Calculated properties

| Compound | Space group | Case | Method | Remark | Result |
|---|---|---|---|---|---|
| monoclinic HfO$_{2}$ | P2$_{1}$/c | complex of a scandium-on-hafnium substitution and an indium-on-hafnium substitution | HSE06 | the host may rearrange around In_Hf–Sc_Hf(+1); shallow levels aren't counted | q$_{max}$ (most positive stable charge) 1 e |
| c-BAs | - | arsenic on the boron site | HSE06 | shallow levels aren't counted | q$_{max}$ (most positive stable charge) 2 e; lowest stable net charge 0 e |
| diamond cubic Si | Fd-3m | Pd on Si's site next to interstitial H | HSE06 | shallow levels aren't counted | q$_{max}$ (most positive stable charge) 1 e; lowest stable net charge -1 e |
| wurtzite BeO | P63mc | B on Be's site next to a vacancy of O | HSE06 | B_Be–v_O can rearrange into a lower defect; shallow levels aren't counted | q$_{max}$ (most positive stable charge) 3 e |
| corundum (Al$_{2}$O$_{3}$) | - | chlorine-on-oxygen substitution | HSE06 | shallow levels aren't counted | q$_{max}$ (most positive stable charge) 1 e |
| 2H-MoS$_{2}$ | - | complex of a molybdenum monovacancy and a phosphorus-on-sulfur substitution | HSE06 | P_S–v_Mo(0) can rearrange into a lower defect; P_S–v_Mo can rearrange into a lower defect; shallow levels aren't counted | q$_{max}$ (most positive stable charge) 0 e |
| BN | F-43m | complex of a carbon-on-nitrogen substitution and a carbon-on-boron substitution | HSE06 | shallow levels aren't counted | q$_{max}$ (most positive stable charge) 1 e; lowest stable net charge 0 e |
| rutile GeO$_{2}$ | - | complex of a germanium monovacancy and an arsenic-on-germanium substitution | HSE06 | As_Ge–v_Ge(+1) can rearrange into a lower defect; the host may rearrange around As_Ge–v_Ge(+1); As_Ge–v_Ge can rearrange into a lower defect; shallow levels aren't counted | q$_{max}$ (most positive stable charge) 1 e |
| beta-Si3N4 | P63/m | interstitial O | HSE06 | shallow levels aren't counted | q$_{max}$ (most positive stable charge) 1 e |
| α-quartz SiO$_{2}$ | - | complex of a carbon-on-silicon substitution and a boron-on-silicon substitution | HSE06 | the host may rearrange around B_Si–C_Si(+1); shallow levels aren't counted | q$_{max}$ (most positive stable charge) 1 e |
| cubic Sc2O3 | Ia-3 | N on O's site next to N on O's site | HSE06 | the host may rearrange around N_O–N_O(+4); shallow levels aren't counted | q$_{max}$ (most positive stable charge) 4 e |